Computed values

## Ga2Te3 (Cc)
PBEsol results
lowest zone-center optical phonon frequency (negative if imaginary): 34.06 cm^-1
directionally averaged linear coefficient of thermal expansion (CTE) at 300 K: 10.61 10⁻⁶/K
Grüneisen coefficient at a temperature of 300 K: 0.657
isobaric heat capacity at 300 K: 121.05 J/(mol K)
S_298.15: 217.60 J/(mol K)
experiment: Ga2Te3 (F-43m): linear thermal expansion coefficient = 8.3 10⁻⁶/K (300 K), heat capacity = 129.58 J/(mol K) (298 K), standard entropy = 53.2 cal/(mol K) (298 K)

## HfPdSi (Pnma)
PBEsol results
lowest zone-center optical phonon frequency (negative if imaginary): 104.9 cm^-1
directionally averaged linear coefficient of thermal expansion (CTE) at 300 K: 7.909 10⁻⁶/K
Grüneisen coefficient at a temperature of 300 K: 1.847
isobaric heat capacity at 300 K: 68.79 J/(mol K)
S_298.15: 89.25 J/(mol K)

## chalcopyrite CuInS2 (I-42d)
PET-OMAD-S (machine-learned potential) results
lowest zone-center optical phonon frequency (negative if imaginary): 65.36 cm^-1
directionally averaged linear coefficient of thermal expansion (CTE) at 300 K: 5.316 10⁻⁶/K
Grüneisen coefficient at a temperature of 300 K: 0.630
isobaric heat capacity at 300 K: 92.00 J/(mol K)
S_298.15: 136.56 J/(mol K)

## infinite-layer SrCuO2
PET-OMAD-S (machine-learned potential) results
lowest zone-center optical phonon frequency (negative if imaginary): 142.3 cm^-1
directionally averaged linear coefficient of thermal expansion (CTE) at 300 K: 11.91 10⁻⁶/K
Grüneisen coefficient at a temperature of 300 K: 1.451
isobaric heat capacity at 300 K: 88.52 J/(mol K)
S_298.15: 99.80 J/(mol K)

## CaInN (P4/nmm)
PET-OMAD-S (machine-learned potential) results
lowest zone-center optical phonon frequency (negative if imaginary): 104.9 cm^-1
directionally averaged linear coefficient of thermal expansion (CTE) at 300 K: 13.10 10⁻⁶/K
CTE perpendicular to c at 300 K: 14.54 10⁻⁶/K
c-axis coefficient of thermal expansion (CTE) at 300 K: 10.24 10⁻⁶/K
Grüneisen coefficient at a temperature of 300 K: 1.445
isobaric heat capacity at 300 K: 67.14 J/(mol K)

## B19 VPt
PET-OMAD-S (machine-learned potential) results
lowest zone-center optical phonon frequency (negative if imaginary): 97.13 cm^-1
directionally averaged linear coefficient of thermal expansion (CTE) at 300 K: 8.153 10⁻⁶/K
Grüneisen coefficient at a temperature of 300 K: 2.147
isobaric heat capacity at 300 K: 47.42 J/(mol K)
S_298.15: 62.40 J/(mol K)

## ZrIrSb (F-43m)
PET-OMAD-S (machine-learned potential) results
lowest zone-center optical phonon frequency (negative if imaginary): 161.7 cm^-1
directionally averaged linear coefficient of thermal expansion (CTE) at 300 K: 4.226 10⁻⁶/K
Grüneisen coefficient at a temperature of 300 K: 1.056
isobaric heat capacity at 300 K: 71.67 J/(mol K)
S_298.15: 106.62 J/(mol K)

## GeO2 (Pa-3)
PET-OMAD-S (machine-learned potential) results
lowest zone-center optical phonon frequency (negative if imaginary): 180.7 cm^-1
directionally averaged linear coefficient of thermal expansion (CTE) at 300 K: 6.922 10⁻⁶/K
Grüneisen coefficient at a temperature of 300 K: 1.606
isobaric heat capacity at 300 K: 53.10 J/(mol K)
S_298.15: 42.72 J/(mol K)
experiment: GeO2 (amorphous): linear thermal expansion coefficient = 6.93 10⁻⁶/K, Grüneisen parameter = 0.2 (293 K); GeO2 (phase not stated): heat capacity = 52.1 J/(mol K) (298 K), standard entropy = 55 J/(mol K) (298 K)